First-principles data

r2SCAN shifted to the HSE06 gap run on tetragonal ordered Rb0.5K0.5MgH3 (space group P4/mmm, tetragonal) finished: refractive index in the long-wavelength limit = 1.80, optical dielectric constant = 3.24, index of refraction n for 589 nm light = 1.84, birefringence in the long-wavelength limit = 0.000, birefringence Δn at 589 nm = 0.000, Abbe number = 25
r2SCAN+U shifted to the HSE06 gap run on monoclinic LiLa2MoO6 (space group P2_1/c, monoclinic) finished: refractive index in the long-wavelength limit = 2.27, optical dielectric constant = 5.14, index of refraction n for 589 nm light = 2.20, birefringence in the long-wavelength limit = 0.077, birefringence Δn at 589 nm = 0.424, E_onset (direct absorption, α = 1/μm) = 1.81 eV